Simulation summary

r²SCAN shifted to the HSE06 gap predicts that trigonal CaBi2O6 [P-31m] has an onset of direct absorption at 1 per μm of 2.88 eV, a calculated onset above band gap of 0.25 eV, an onset of direct absorption at 10 per μm of 3.67 eV, a direct absorption at 589 nm of 0.00 per μm and an efficiency of an ideal solar cell 0.5 μm thick by direct absorption of 5.3 %.